Calculated properties

| compound | space group | theory | result |
|---|---|---|---|
| Hf3CN2 | No. 164 | r2SCAN meta-GGA | share of sunlight that a flat surface absorbs 24 %; plasmonic quality −ε1/ε2 at 800 nm 7.11; reflectance at 800 nm 94 %; transmittance of daylight through a film 10 nm thick 76 %; contrast of the reflectance between polarisations at 800 nm 0 points; ratio of the second-greatest to the greatest of the three principal plasma energies 1 |
| CaNiSi | Pnma | r2SCAN+rVV10 | share of sunlight that a flat surface absorbs 45 %; plasmonic quality −ε1/ε2 at 633 nm 0.06; reflectance at 633 nm 41 %; transmittance of daylight through a film 10 nm thick 42 %; contrast of the reflectance between polarisations at 633 nm 11 points |
| Mg2AuGa3 | No. 166 | r2SCAN meta-GGA | share of sunlight that a flat surface absorbs 15 %; plasmonic quality −ε1/ε2 at 300 nm 1.80; reflectance at 300 nm 75 %; transmittance of daylight through a film 10 nm thick 19 %; contrast of the reflectance between polarisations at 300 nm 13 points |
| PdTe2 | P-3m1 | r2SCAN meta-GGA | share of sunlight that a flat surface absorbs 24 %; plasmonic quality −ε1/ε2 at 633 nm 1.12; reflectance at 633 nm 79 %; transmittance of daylight through a film 10 nm thick 22 % |
| MgHgCd | No. 107 | r2SCAN meta-GGA | share of sunlight that a flat surface absorbs 19 %; plasmonic quality −ε1/ε2 at 350 nm 3.01; reflectance at 350 nm 84 %; transmittance of daylight through a film 10 nm thick 13 %; contrast of the reflectance between polarisations at 350 nm 1 points |
| Ca2ZnAl3 | No. 166 | r2SCAN meta-GGA | share of sunlight that a flat surface absorbs 31 %; plasmonic quality −ε1/ε2 at 555 nm 0.16; reflectance at 555 nm 50 %; transmittance of daylight through a film 10 nm thick 31 %; contrast of the reflectance between polarisations at 555 nm 4 points; ratio of the second-greatest to the greatest of the three principal plasma energies 1 |
| CuAsTe | No. 11 | r2SCAN meta-GGA | share of sunlight that a flat surface absorbs 56 %; plasmonic quality −ε1/ε2 at 633 nm 0.00; reflectance at 633 nm 30 %; transmittance of daylight through a film 10 nm thick 53 % |
| CaMgAl | Imma | r2SCAN meta-GGA | share of sunlight that a flat surface absorbs 30 %; plasmonic quality −ε1/ε2 at 633 nm 0.81; reflectance at 633 nm 70 %; transmittance of daylight through a film 10 nm thick 33 %; contrast of the reflectance between polarisations at 633 nm 11 points; ratio of the second-greatest to the greatest of the three principal plasma energies 0.77 |